Computed values

r2SCAN with HSE06 band edges run on ZnInGaO4 (indium gallium zinc oxide) [R3m], Hf_Ga center (remark: further charges may be stable) finished: charge-state transition level (+/0) under the CBM = 0.03 eV